Compound & Symmetry & System & measured & Method & Remark & Result \\
\hline
orthorhombic NdAsSe & Pnma, orthorhombic & - & - & r²SCAN & - & formation energy -1.67 eV/atom \\
LiAgNpCl6 & P-31c & - & - & r²SCAN+U & - & formation energy -1.77 eV/atom \\
tetragonal BaMg$_{2}$InGa & I4mm, tetragonal & - & - & r²SCAN & - & width of hyperbolic range 0.00 eV; mean interband ε2 from 800 to 2500 nm 18 \\
La2GaAlO6 & C2/m & holes & - & HSE06 with spin–orbit coupling & - & Seebeck coefficient at 300 K (doping 1e+18 per cm³) 724 μV/K; Seebeck coefficient at 300 K (doping 1e+19 per cm³) 526 μV/K; Seebeck coefficient at 300 K (doping 1e+20 per cm³) 335 μV/K; Seebeck coefficient at 300 K (doping 1e+21 per cm³) 172 μV/K \\
rhombohedral LaFeO3 & R-3c & -1.2% biaxial strain in the (0001) plane & - & PBEsol+DMFT & - & largest lasting moment of a d shell in the paramagnet 4.622 μB; largest instantaneous moment of a d shell 4.656 μB \\
orthorhombic ordered Mg$_{0.5}$Cd$_{0.5}$Te & Pmc2$_{1}$, orthorhombic & at 300 K & - & r²SCAN+rVV10 & - & lattice thermal conductivity 4.1 W/(m K); isotopically pure lattice thermal conductivity 4.1 W/(m K); lattice thermal conductivity in 100 nm grains 2.1 W/(m K); lattice thermal diffusivity 3.5 mm²/s; isochoric heat capacity 1.17 MJ/(m³ K); heat capacity weighted anharmonic linewidth percent of frequency 1.3 \\
Ca2CuSi3 & Fmmm & - & - & r²SCAN & - & plasma frequency 2.01 eV; rms Fermi velocity 4.99 ×10⁵ m/s; resistivity times mean free path 62.1 ×10⁻¹⁶ Ω m²; lowest plasma frequency 1.58 eV; highest plasma frequency 2.29 eV; resistivity times mean free path along best axis 50.0 ×10⁻¹⁶ Ω m² \\
orthorhombic TiSnO$_{4}$ & Cmmm, orthorhombic & electron carriers & - & HSE06 with spin–orbit coupling & - & highest power factor over relaxation time (300 K) 3.2 ×10¹⁰ W/(m K² s); highest power factor over relaxation time (600 K) 8.6 ×10¹⁰ W/(m K² s); highest power factor over relaxation time (900 K) 15 ×10¹⁰ W/(m K² s) \\
glassy Hf–Si–N–O (18.2 at.% Hf, 18.2 at.% Si, 18.2 at.% N and 45.5 at.% O) & - & Zr-for-Hf substitution (Zr$_{Hf}$), mean over sites & - & HSE06 & this method missed its lab check in oxides; a learned potential made the glass & vertical level above valence band (charge -1 to 0) 2.83 eV; vertical level below conduction band (charge -1 to 0) 1.60 eV \\
orthorhombic SiS2 & Ibam & holes & - & r²SCAN with spin–orbit coupling & - & Seebeck coefficient at 300 K (doping 1e+18 per cm³) 640 μV/K; Seebeck coefficient at 300 K (doping 1e+19 per cm³) 443 μV/K; Seebeck coefficient at 300 K (doping 1e+20 per cm³) 249 μV/K; Seebeck coefficient at 300 K (doping 1e+21 per cm³) 78 μV/K \\
GaSb (gallium antimonide) & - & - & C44 = 43.22 GPa (single crystal, 300 K) & PBE & - & elastic constant C33 72.4 GPa; elastic constant C44 36.9 GPa; elastic constant C66 36.9 GPa \\
F-43m GaN(111)A on P63mc ZnO(0001)B & - & - & the interface of GaN with ZnO: valence band offset = 0.8 eV (GaN's edge is the higher, film, ZnO grown by plasma-enhanced MBE, XPS/UPS), conduction band offset = 0.6 eV (GaN's edge is the higher, film, sputtered ZnO, XPS/PL/UV-Vis) & r²SCAN+rVV10 with HSE06 band edges & - & valence offset (film less substrate) 0.36 eV; conduction offset (film less substrate) 0.85 eV \\